Calculated properties

## BaSr3SbBr5 [Imm2], -1.6% biaxial strain in the (010) plane
r²SCAN results
longest distance from Sb to its first shell of neighbours: 3.393 Å
strain normal to the (010) plane: 1.089 %